DFT results

Crystal, Symmetry, System, Method, Remark, Result
K2PdP2, Cmcm, -, r2SCAN+rVV10 and r2SCAN, -, Fröhlich polaron constant α of conduction electrons 1.79; electron polaron binding energy Ep 35 meV; polaronic electron mass 1.8 m0; Fröhlich coupling constant α for holes 2.26; hole polaron binding energy 47 meV; m_pol (holes) 1.7 m0
Ba3Ir4Ge4, I-43m, -, r²SCAN, -, dip position in the reflection spectrum 500 nm; reflectivity at the dip 37 %
Ti4BiSb, I4mm, -, r²SCAN, -, μ_Bi -0.04 μ_B
AgAlSe2(101) [I-42d] with a V8N(110) [P42/mnm] overlayer, -, -, r2SCAN+rVV10, this method failed a lab check: work of separation, work of interfacial separation 2.66 J/m2
La2RuRh3Ge4, P-4m2, -, r²SCAN, -, V/N 18.7 Å3/atom
KLuP2O7, P21/c, -, HSE06, -, theoretical direct gap Eg^dir 7.02 eV; theoretical energy gap including spin-orbit interaction 6.89 eV
(0 1 0) TiW surface, P21/m, "top layer TiW, then TiW", r²SCAN, -, Δz of surface Ti (positive away from the slab center) -0.03 Å; Δz of surface W (positive away from the slab center) -0.15 Å
BaSiF6 (barium fluosilicate), R-3m, oxygen atom occupying a fluorine lattice site, r2SCAN with HSE06 band edges, -, no. of unpaired e⁻ (charge +1) 2; no. of unpaired e⁻ (charge 0) 1; no. of unpaired e⁻ (charge -1) 0.00